Computed values

Compound  Space group  Functional  Remark  Result
Hg2Be2S3Te  P4mm  PET-OMat-S (machine-learned potential)  -  unit cell volume 166.9 Å³; number of atoms in the cell 8
triclinic Fe2Mn13  P-1, No. 2  DFT (r2SCAN)  -  unit cell volume (Z = 1) 211.6 Å³
trigonal ZnMgPbSe3  P3m1, No. 156  DFT (PBEsol)  -  unit cell volume (Z = 1) 169.0 Å³
RuO2  P42/mnm  rVV10  -  unit cell volume 65.16 Å³; number of atoms in the cell 6
FeBeSi  Fdd2  DFT (r2SCAN)  -  unit cell volume (24 atoms) 229.4 Å³; volume per atom 9.560 Å³
monoclinic Zn4Ir2Sr3  C2/m, No. 12  DFT (r2SCAN)  -  unit cell volume (18 atoms) 420.7 Å³; volume per atom 23.37 Å³
trigonal YLaGeN2O2  P3m1, No. 156  DFT (PBEsol)  -  unit cell volume 116.0 Å³; number of formula units Z 1
tetragonal UPAs  P4/nmm, No. 129  mBEEF  doubtful  unit cell volume 115.1 Å³; number of atoms in the cell 6
TiMoN  I41md  PET-OMat-S (machine-learned potential)  -  unit cell volume 148.5 Å³; number of atoms in the cell 12; volume per atom 12.37 Å³
triclinic Li3Te2  P-1, No. 2  DFT (r2SCAN)  -  unit cell volume 249.3 Å³; number of formula units Z 2; volume per atom 24.93 Å³
ZrCr2Pd9  P4/mmm  PET-OMat-S (machine-learned potential)  -  unit cell volume 184.4 Å³; number of atoms in the cell 12
orthorhombic CdYRbSe3  Cmcm, No. 63  DFT (r2SCAN)  -  unit cell volume (24 atoms) 730.3 Å³; volume per atom 30.43 Å³
orthorhombic BiLaO2Te  Fmm2, No. 42  MACE-MPA-0 (machine-learned potential)  -  unit cell volume 432.1 Å³; number of atoms in the cell 20
tetragonal Cu2NiNb  P4mm, No. 99  DFT (r2SCAN)  -  unit cell volume 51.23 Å³; number of atoms in the cell 4
Li17Zr9N17  P3m1  r2SCANh  -  unit cell volume 451.9 Å³; number of atoms in the cell 43
orthorhombic NbTa2TiC4  Cmmm, No. 65  MACE-MPA-0 (machine-learned potential)  -  unit cell volume 175.7 Å³; number of formula units Z 2
monoclinic Ti5Te  C2/m, No. 12  DFT (r2SCAN)  -  unit cell volume (Z = 2) 214.1 Å³
BaMn2P2  I4/mmm  DFT (PBEsol)  -  unit cell volume 177.4 Å³; number of atoms in the cell 10; volume per atom 17.74 Å³
rock salt CaPo  -  hybrid DFT (HSE06)  -  unit cell volume 279.6 Å³; number of atoms in the cell 8; volume per atom 34.95 Å³
tetragonal Al6Pt4RhRu  I4/mmm, No. 139  DFT (r2SCAN)  -  unit cell volume 337.2 Å³; number of formula units Z 2; volume per atom 14.05 Å³
rhombohedral Sc2GeSb  R-3m, No. 166  DFT (r2SCAN)  -  unit cell volume (hexagonal axes, 12 atoms) 277.5 Å³; volume per atom 23.12 Å³
tetragonal Os3RuTi4  P4/mmm, No. 123  DFT (r2SCAN)  -  unit cell volume 116.6 Å³; number of formula units Z 1; volume per atom 14.57 Å³
Rb2AuBr  Fm-3m  vdW-DF-cx  -  unit cell volume (Z = 4) 522.1 Å³
rhombohedral LaKS2  R-3m, No. 166  r2SCAN+rVV10  -  unit cell volume (hexagonal axes, Z = 3) 344.0 Å³